Al₄Ta₂Sc [I4/mmm, No. 139]
functional: r2SCAN, from the Fermi surface
directionally averaged Drude plasma energy: 3.91 eV

Ca₅AsS₄ [I4/m, No. 87]
functional: r2SCAN+rVV10, from the Fermi surface
directionally averaged Drude plasma energy: 1.34 eV

rock-salt lutetium monoselenide [Fm3̄m, No. 225]
functional: r2SCAN, from the Fermi surface
directionally averaged Drude plasma energy: 6.89 eV

CuNiSc [Pnma, No. 62]
functional: r2SCAN, from the Fermi surface
directionally averaged Drude plasma energy: 3.98 eV

Bi₂K₅Sb₂ [C2/m, No. 12]
functional: r2SCAN+rVV10, from the Fermi surface
directionally averaged Drude plasma energy: 1.19 eV

ThCr2Si2-type Ir₂LaSi₂
functional: r2SCAN, from the Fermi surface
directionally averaged Drude plasma energy: 4.09 eV